Computed values

W2MoCo2Ni7 (C2/m) / r2SCAN / shortest bond length from W to its first coordination sphere 2.457 angstrom / longest W–neighbour distance in the first coordination sphere 2.659 angstrom